crystal & space group & functional & vibrational entropy S_vib at T = 50 K [J/(mol K)] & vibrational entropy S_vib at T = 100 K [J/(mol K)] & vibrational entropy S_vib at T = 200 K [J/(mol K)] & vibrational entropy S_vib at T = 298 K [J/(mol K)] & vibrational entropy S_vib at T = 600 K [J/(mol K)] & vibrational entropy S_vib at T = 1000 K [J/(mol K)] & experiment \\
\hline
K2Te2O5 & P21/c & r²SCAN & 29.7 & 86.4 & 180.9 & 250.2 & 390.6 & 500.4 & - \\
monoclinic HfCl4 & P2/c, #13 & r2SCAN+rVV10 & 30.5 & 73.0 & 138.0 & 182.0 & 266.0 & 328.5 & standard entropy = 191 J/(mol K) (298 K) \\
Mo6Co7 μ phase & - & r²SCAN & 25 & 112 & 277 & 393 & 611 & 775 & - \\
hexagonal Gd2O2S & - & r²SCAN & 9.0 & 34.5 & 85.0 & 125.0 & 205.5 & 267.5 & - \\
rhombohedral Cd4SeS3 & R3m, #160 & r2SCAN+rVV10 & 57.6 & 126.4 & 232.8 & 304.8 & 439.2 & 540.0 & - \\
hexagonal Ti2Si & P-62m, #189 & r²SCAN & 1.8 & 12.9 & 42.3 & 66.6 & 114.9 & 152.4 & - \\
cubic KBi2 & Fd-3m, #227 & r2SCAN+rVV10 & 42.0 & 85.2 & 134.7 & 164.1 & 216.3 & 254.4 & - \\
hexagonal SmMgIn & P-62m, #189 & r²SCAN & 16.2 & 46.2 & 89.4 & 117.6 & 168.9 & 206.7 & - \\
Na2[B(OH)4]Cl & P4/nmm & r²SCAN & 12 & 52 & 128 & 191 & 332 & 457 & - \\
monoclinic Ba2Zn2P3 & C2/m, #12 & r2SCAN+rVV10 & 30.8 & 90.3 & 183.4 & 247.1 & 364.7 & 452.9 & - \\
trigonal CaSnIrO6 & P-31c, #163 & r²SCAN & 13.5 & 44.1 & 112.5 & 173.7 & 306.9 & 415.8 & - \\
KNO2 & Cm & r²SCAN & 19.2 & 51.2 & 96.4 & 125.6 & 183.2 & 230.0 & KNO2 (rhombic): standard entropy = 36.35 cal/(mol K) (298 K) \\